First-principles data

DFT-HSE06 predicts that Fe₂ZrGe (Fm3̄m) has a unit-cell volume of 210.8 Å³, a number of atoms in the cell of 16 and a volume per atom of 13.18 Å³.